* BiAs7S12 (space group Pm), ε_biax = -1.6% in the (010) plane: r²SCAN+D3(BJ) maximum first-shell bond length around arsenic 2.688 angstrom, lattice strain perpendicular to the (010) planes 0.568 %